Calculations on 2H-carborundum (P6_3mc, No. 186) (under +1.5% shear between [1-100] and [0001]) with DFT (LDA) yield an energy relative to the unstrained cell of 1.120 meV/atom and a shear stress of 2.309 GPa.